Simulation summary

Ag on Zn's site in Ag2ZnSiSe4 (I-4) was studied in r2SCAN with HSE06 band edges, where its number of unpaired electrons in the 0 charge state equals 1 and its number of unpaired electrons in the -1 charge state equals 0.00.
Within r2SCAN, Cu7O3 (C2/m) is found to have a total magnetic moment per atom of 0.0 μ_B/atom.